Computed values

Crystal; Space group; Case; Functional; Remark; Result
Na2LiTlCl6; R3; neutral Cl vacancy (site 1 of 2), 40-atom cell; DD-r2SCANH; doubtful; computed largest eigenvalue gap in the neighborhood of the Fermi level 2.744 eV
Gd2Zn2Cu; C2/m; -; DFT-PBEsol; -; incompressibility 69 GPa
Sr2ZnSbN; P21/m; -; r2SCAN+rVV10 shifted to the HSE06 gap; -; "refractive index at 589 nm at 5° to the c axis 3.00; n(589 nm) nearly ⊥ bc 3.36; n (E ∥ b, λ = 589 nm) 3.88"
Cu8SnS8; P-4m2; -; DFT-r2SCAN; -; "spectral reflectance R(λ) at 450 nm 17 %; spectral reflectance R(λ) at 550 nm 13 %; spectral reflectance R(λ) at 633 nm 11 %; spectral reflectance R(λ) at 650 nm 11 %"
Au2Sb3Xe2F19; P-1; -; r2SCAN+rVV10 shifted to the HSE06 gap; -; "refractive index in the long-wavelength limit 2.02; high-frequency dielectric constant 4.09; long-wavelength refractive-index anisotropy 1.050; refractive-index anisotropy at 589 nm 1.855; lowest photon energy with direct absorption coefficient α_dir ≥ 1 μm⁻¹ 1.45 eV"
Ca2Au3Zn4Al; P-4m2; -; DFT-r2SCAN; -; "colour parameter L* 89; a* -1; CIE 1976 b* coordinate 6; chroma C* 6"
Mn2Ga3; P4/m; -; PBEsol+DMFT at 600 K with a fixed double counting; -; "DMFT magnetic-ion character of the band-edge states (lesser of the two edge values, 0 if there is no gap or a broad band defines it) 0.00 %; DMFT lasting moment m averaged over the Mn sites 2.83 μB"
Ba2CuAu; P63/mmc; -; PET-OMAD-S (machine-learned potential); -; "elastic stiffness coefficient c44 25.08 GPa; maximum zone-centre phonon frequency ω_max of the modelled cell 185.4 1/cm; excess enthalpy over a mechanical mixture of P63/mmc BaCu and P63/mmc BaAu -44.66 meV/atom; polycrystalline Poisson's ratio ν (Hill average) 0.150; longitudinal sound speed in the polycrystalline material 2.919 km s⁻¹; polycrystalline transverse sound velocity 1.873 km s⁻¹"